Simulation summary

We ran r²SCAN+rVV10 on tin(II) hydrogen phosphate in P2$_{1}$/c and found that its magnetic moment is 0.00 μB per formula unit. We ran r2SCAN on LiSrNi in P$\bar{6}$2m and found that its total magnetic moment is 0.00 μB per formula unit. We ran PBEsol on Nb$_{2}$WCrN$_{4}$ in Pmm2 (remark: another spin order may be lower) and found that its total magnetization is 1.09 μB per formula unit. We ran PBEsol on MgZrHg$_{6}$ in Fm$\bar{3}$m and found that its magnetic moment is 0.00 μB per formula unit. When Li$_{4}$HgS$_{3}$ in C2/m is calculated with HSEsol, the total magnetic moment per formula unit is 0.00 μB. When PtPdCo$_{2}$ in Pmmm is calculated with LDA (remark: another spin order may be lower), the total spin moment per formula unit is 4.45 μB. We ran r2SCAN on MnFe$_{15}$ in Pm$\bar{3}$m (remark: doubtful: the run may have ended in a false, metastable or unconverged electronic or spin state) and found that its magnetic moment is 43.83 μB/formula unit. We ran r2SCAN on calcite-type iron borate in R$\bar{3}$c and found that its total spin moment is 0.00 μB per formula unit. When GdLuCo$_{2}$Si$_{2}$ in Imma is calculated with PBEsol (remark: another spin order may be lower), the magnetic moment is 7.39 μB/formula unit. When Ca$_{2}$MgP$_{2}$ in Cmc2$_{1}$ is calculated with r2SCAN, the magnetic moment is 0.00 μB/formula unit. When Fe$_{3}$Co$_{3}$Pt$_{2}$ in Pmmm is calculated with LDA (remark: another spin order may be lower), the magnetic moment is 12.81 μB per formula unit. We ran HSE06 on D022 VPt3 in I4/mmm and found that its total magnetic moment per formula unit is 1.25 μB. We ran r2SCAN on manganese diboride in P6/mmm (remark: not the ground state) and found that its net magnetic moment is 2.91 μB/formula unit. When Mg$_{2}$MnGa$_{6}$ in R$\bar{3}$m is calculated with r2SCAN, the net moment per formula unit is 0.00 μB. We ran PBE on Ta2Nb3C3Te4 in P3m1 and found that its magnetic moment is 0.00 μB/formula unit. When Bi$_{2}$NiO$_{4}$ in P4/ncc is calculated with HSE06, the total spin moment is 0.00 μB/formula unit. We ran r2SCAN on Ir$_{2}$CoAl in Fm$\bar{3}$m and found that its total magnetic moment is 2.7 μB/formula unit. When CdAs2Cl2 in R-3m is calculated with rev-vdW-DF2, the magnetic moment is 0.00 μB per formula unit. We ran rev-vdW-DF2 on W$_{2}$V$_{2}$SSe$_{7}$ in P3m1 (remark: another spin order may be lower) and found that its magnetic moment per formula unit is 1.59 μB. We ran LDA on orthorhombic V2TiMoO8 in Immm (remark: another spin order may be lower) and found that its net moment per formula unit is 3.22 μB. We ran r2SCAN on BaLu2ZnO5 in Pnma and found that its magnetic moment is 0.00 μB/formula unit. When Mn2Co3Tl in Cmmm is calculated with HSE06 (remark: doubtful: it relaxed to a cell whose proportions differ from the given one's by over 8%; another spin order may be lower), the total magnetization is 13.73 μB per formula unit. We ran r2SCAN on CaHfIr in P4/nmm and found that its total spin moment per formula unit is 0.00 μB. We ran r2SCAN on CrMnRu$_{4}$Ga$_{2}$ in P4/mmm and found that its total magnetic moment per formula unit is 0.00 μB. We ran LAK on BaSrGe in Pnma and found that its total magnetic moment per formula unit is 0.00 μB. We ran SCAN+rVV10 on RuPtPdCu in F$\bar{4}$3m (remark: another spin order may be lower) and found that its magnetic moment is 2.86 μB per formula unit. When V$_{3}$MoO$_{6}$ in R3 is calculated with r2SCAN, the magnetic moment per formula unit is 0.00 μB. We ran r2SCAN on Pb$_{4}$BiMg$_{2}$Nb$_{3}$O$_{20}$ in Amm2 and found that its net moment per formula unit is 0.00 μB. We ran r²SCAN+U on Co$_{3}$NbO$_{8}$ in Cc and found that its total magnetic moment is 0.00 μB per formula unit. We ran r²SCAN+rVV10 on Cd$_{4}$AlPTe$_{4}$ in P$\bar{4}$2$_{1}$m and found that its total spin moment is 0.00 μB/formula unit. We ran DD-RSH-CAM on elpasolite Rb$_{2}$NaCuF$_{6}$ (remark: other calculations of this phase find no net moment) and found that its total spin moment is 2.0 μB per formula unit. We ran r²SCAN+rVV10 on triclinic Ag2CuSbO4 in P-1 and found that its net moment is 0.67 μB/formula unit.